Calculated properties

ZrTiTe3 in P21/m, no. 11 by r2SCAN+D3(BJ)-ATM => cell volume V 266.7 Å³, number of atoms in the cell 10
InGaPSb in Pmm2, no. 25 by hybrid DFT (HSE06) => cell volume V 216.9 Å³, number of formula units Z 2, volume per atom 27.11 Å³
Mn2VOF5 in P1, no. 1 by r2SCAN+U => cell volume V 111.5 Å³, number of atoms in the cell 9, volume per atom 12.39 Å³
InGa4P2Sb3 in R3m, no. 160 by PET-MAD-S 1.6 (machine-learned potential) => cell volume V (hexagonal axes) 793.4 Å³, number of formula units Z 3